First-principles data

| formula | space group | case | functional | remark | result |
|---|---|---|---|---|---|
| scheelite-type BaWO4 | I41/a | interstitial H, in the growth that favours it most | r2SCAN with HSE06 band edges | - | E_form at the VBM (q = +1) -1.93 eV; E_form at the VBM (q = 0) 2.79 eV; E_form at the VBM (q = -1) 6.29 eV |
| Na2TlPuCl6 | R3 | - | r2SCAN+rVV10 shifted to the HSE06 gap | - | direct-transition absorption onset at α = 1 × 10⁴ cm⁻¹ 5.43 eV; theoretical optical absorption onset relative to Eg 1.76 eV; direct-transition absorption onset at α = 10 × 10⁴ cm⁻¹ 6.23 eV; coefficient of direct absorption for 589 nm light 0.00 per μm; theoretical maximum power conversion efficiency of a 0.5 μm thick solar cell from direct absorption 0.1 % |
| CoLiNa4F8 | Cmmm, #65 | - | r2SCAN+U | - | avg. Bader vol. (Na) 8.2 Å³; avg. Bader vol. (Li) 3.1 Å³; avg. Bader vol. (Co) 7.2 Å³; avg. Bader vol. (F) 16.4 Å³ |
| MoNb2Ti4 | - | slab cut parallel to the (001) plane, ~12 Å slab cut parallel to {11-20} of the hexagonal parent structure, with Cr occupying the outermost Nb sites | r2SCAN meta-GGA | - | theoretical VBM–CBM gap 0.00 eV |
| Ho3O2Se | P-3m1, #164 | spin-orbit: if heavy | isotropic Eliashberg theory in r2SCAN | - | superconducting Tc within the isotropic approximation to Eliashberg theory 6.6 K |
| LaAsTe | Pnma, #62 | - | r2SCAN+rVV10 | - | density of states effective mass for electrons 0.37 m₀; electron effective density of states (Nc) at 300 K 5.7e+18 cm⁻³; energy offset of the second conduction band from the first 0.00 eV; effective mass (holes) 0.41 m₀; effective hole mass for density of states calculations 1.0 m₀; valence-band effective DOS at 300 K 2.6e+19 cm⁻³ |
| BiLa3 | Pm-3m, #221 | - | r2SCAN meta-GGA | - | shear modulus 22 GPa; E-modulus 56 GPa |
| FeMn3Ta2 | R-3m, #166 | - | r2SCAN meta-GGA | - | size of the Mn NMR quadrupolar coupling CQ 13.2 MHz; highest pure quadrupole resonance frequency of manganese 3.96 MHz; EFG tensor eigenvalue Vzz for Fe -2.72 ×10²¹ V/m²; EFG asymmetry parameter η at the Fe site 0.00 |
| ordered Ta1.5Nb0.5WPt | Pmm2, #25 | - | MACE-MPA-0 (machine-learned potential) | - | bulk elastic modulus 247 GPa |
| ScHf2Cu3 | P4/mmm | on the lattice of ScHf2Rh3 | r2SCAN+SOC | - | theoretical VBM–CBM gap 0.00 eV |
| NaAgO | I4/mmm | - | r2SCAN meta-GGA | - | first moment of the normalized sodium partial phonon density of states 206 cm-1; first moment of the normalized silver partial phonon density of states 112 cm-1; first moment of the normalized oxygen partial phonon density of states 394 cm-1 |
| ordered Mg1.5Hg0.5Au | P4/mmm, #123 | - | DFT (PBEsol) | - | V/N 18.2 Å3/atom |
| zinc-blende GaP | - | diffusion of Ga-site Mg via Ga vacancies, net charge -4 | CCSD(T) embedded in RPA+ | The guest and the vacancy have formal charges of one sign, so they may repel, and be kept together only by the definition; In r2SCAN a form with the empty site further from the guest, or the host further rearranged, lies up to 0.3 eV below the lowest compact form; The r2SCAN search in 216 sites also met a path whose top is at only about 1.8 eV; The region's orbitals weren't clearly set apart from the rest in both structures, so the two regions may not be alike; this method missed its lab check | migration energy barrier for 3D percolation 2.13 eV |
| Al2SrS4 | Cccm, #66 | T = 600 K | r2SCAN meta-GGA | - | κ_lat 2.2 W/(m K); lattice thermal conductivity κ_pure of isotopically pure material 2.2 W/(m K); lattice thermal conductivity at a crystallite size of 100 nm 1.8 W/(m K); lattice thermal diffusivity (D_lat) 1.3 mm²/s; constant-volume volumetric heat capacity ρc_v 1.68 MJ/(m³ K); heat-capacity-weighted anharmonic phonon linewidth as a percentage of frequency 3.4 |
| Sr2Rh4PdSn3 | P-4m2 | - | r2SCAN meta-GGA | - | number of electrons in occupied 4d states per Rh atom 8.6; occupied Rh 4d band center relative to the Fermi level -2.18 eV; number of electrons in occupied 4d states per Pd atom 9.3; occupied Pd 4d band center relative to the Fermi level -2.75 eV; number of electrons in occupied 5s states per Sn atom 1.5; occupied Sn 5s band center relative to the Fermi level -7.81 eV |
| Cu2AgSbTe4 | I-42m, #121 | - | DFT (PBEsol) | - | density of states within about 0.2 eV of the Fermi energy 0.277 states/eV per atom |
| Cd2SrO3 | Cmmm, #65 | - | HSE06 hybrid DFT | - | theoretical minimum direct energy gap 2.252 eV |
| C7H7BrO | P2_1, #4 | - | r2SCAN+rVV10 | - | 44 component of the elastic stiffness tensor in Voigt notation 8.9 GPa; 55 component of the elastic stiffness tensor in Voigt notation 5.9 GPa; 66 component of the elastic stiffness tensor in Voigt notation 9.1 GPa; 15 component of the elastic stiffness tensor in Voigt notation -0.2 GPa; 25 component of the elastic stiffness tensor in Voigt notation 4.6 GPa; 35 component of the elastic stiffness tensor in Voigt notation 0.2 GPa |
| Ca2Cr3O8 | P-1 | - | r2SCAN+U | - | bulk elastic modulus 142 GPa |
| IrSnCuS4 | Imma, #74 | (101) facet, outermost layer Sn, subsurface Cu, from the bulk band edges | r2SCAN meta-GGA | - | conduction band minimum below the vacuum level 3.37 eV |
| TiPbBa2O6 | Amm2, #38 | - | r2SCAN, averaged at 300 K, over all directions | - | mean hole effective mass mh* 0.92 m₀ |
| PdNb2Hf2 | I4/mmm, #139 | - | r2SCAN meta-GGA | - | N(EF) including spin-orbit coupling 0.81 per eV per atom |
| tetragonal TiAl(101)/orthorhombic Al2TiO5(011) stack | - | - | r2SCAN+rVV10 | this method failed a lab check: work of separation | interfacial work of separation 0.94 J/m^2 |
| CuTeCl5 | P4/n, #85 | temperature: 300, bands: hse06, carriers: electrons, doping: 19 | phonons at Γ and the response to a field (r2SCAN+U+rVV10) | - | DC dielectric constant specified in the AMSET settings 9.5; effective phonon energy for polar optical scattering 29 meV |
| Cs3AsS3 | P213 | - | r2SCAN+rVV10 | - | crystallographic density Dx 3.65 g/cc; E_hull (compound itself excluded from the hull) 14 meV per atom; atomization energy per atom 3.23 eV atom⁻¹ |
| FeCuCl3Br | P1, #1 | - | r2SCANh | - | theoretical VBM–CBM gap 1.74 eV |
| Hg2P2O7·2H2O | P-1, #2 | O vacancy (V_{O}), 2i, frac. coords. 0.12 0.17 0.56, atomic μ fixed by the host's decomposition phases | r2SCAN with HSE06 band edges | further charges may be stable | E_form at the VBM (q = +2) -2.43 eV; E_form at the VBM (q = 0) 2.68 eV |
| Be5P3 | I-4m2, #119 | - | r2SCAN+rVV10 | - | V/N 12.6 Å3/atom |
| RuFeTaZr | P4mm, #99 | - | r2SCAN meta-GGA | - | interband imaginary permittivity ε″ at 3 eV 21; interband imaginary permittivity ε″ at 5 eV 15 |
| Mg2HfO4 | P4122 | - | the learned potential PET-MAD, at its own relaxed structure and not DFT's | - | volume after relaxation with a machine learning potential 11.67 Å3/atom; ML-potential energy of formation for structures optimised with the same potential -3.289 eV atom⁻¹; formation energy with respect to competing phases, with relaxations and energies from the same ML interatomic potential 49 meV per atom |
| AlTlPo2 | I4/mcm, #140 | under biaxial strain of +4.5% in the (001) plane, other dimensions fixed | PET-MAD-S 1.6 (machine-learned potential) | - | elastic strain energy 19.11 meV per atom; mean in-plane stress σ∥ (positive = tensile) 1.831 GPa |
| Nb2Cu3O8 | P-1, #2 | double counting: following, bands: pbesol, kelvin: 600 | PBEsol+DMFT at 600 K with no U on the anions | - | relative DMFT spectral weight of the magnetic ions at the poorer gap edge (taken as 0 for no gap or a gap set by a wide band) 33 % |